* orthorhombic Zr₂Ca₃SrS₄Te₄ (space group Amm2, No. 38): PBEsol unit-cell volume 768.2 Å³, number of atoms in the cell 28
* tetragonal Ni₂IrWGe₂ (space group P4mm, No. 99): HSE06 unit-cell volume 79.41 Å³, number of formula units Z 1, volume per atom 13.23 Å³